DFT results

monoclinic Zn(NH3)2Se4 (space group P21)
functional: r2SCAN + SOC
remark: The undoped crystal's own electrons and holes change the coefficient by 10 μV/K or more up to 10¹⁸ per cm³ at 900 K, and the second set's often at heavier doping and lower temperature too. Those values hang on the gap, and on giving electrons and holes the same relaxation time. r2SCAN usually makes a gap too narrow. HSE06 gives these bands a gap of 1.80 eV
intrinsic S at 600 K: -645 μV/K
intrinsic S at 900 K: -518 μV/K

orthorhombic Hf3As2 (space group Pnma)
functional: r²SCAN
N(EF) with SOC: 0.42 per eV per atom

C (space group Fd-3m), Al on C's site next to S on C's site
functional: HSE
association energy (EF at the VBM, positive = bound): 1.60 eV
association energy (EF at midgap, positive = bound): 2.38 eV
association energy (EF at the CBM, positive = bound): 0.27 eV
association energy (neutral defects, positive = bound): 3.96 eV

PbLaO2(NO3) (space group Cm)
functional: HSE
calculated E_gap: 3.4 eV

monoclinic Mn2Ge3O8 (space group C2/m)
functional: r2SCAN+U
incompressibility: 165 GPa

orthorhombic NbAuLi (space group Cmme)
functional: HSE
DOS near EF (about ±0.2 eV): 0.337 states/eV per atom

tetragonal Mg6CdZnO8 (space group P4/mmm)
functional: GW (G0W0 from r2SCAN)
QP weight at the VBM: 0.80
quasiparticle renormalization factor Z at the CBM: 0.84
calculated fundamental gap including spin–orbit effects: 3.69 eV

ZnGeP2 (space group P-4m2)
functional: GW (G0W0 from r2SCAN)
calculated Eg^dir: 1.19 eV
QP weight at the VBM: 0.76
quasiparticle renormalization factor Z at the CBM: 0.78
calculated fundamental gap including spin–orbit effects: 0.99 eV
calculated smallest direct gap including spin–orbit coupling (SOC): 1.17 eV
measured: ZnGeP2 (chalcopyrite, I-42d): smallest direct gap 2.34 eV (298 K, at Gamma), band gap 2.2 eV (0 K, direct)